| crystal | space group | theory | result |
|---|---|---|---|
| Fr5AuBr4 | I4/mmm, no. 139 | PET-MAD-S 1.6 (machine-learned potential) | unit cell volume (20 atoms) 993.7 Å³ |
| PdBr2 | Pa-3, no. 205 | PET-OMat-S (machine-learned potential) | unit cell volume 279.5 Å³; number of formula units Z 4 |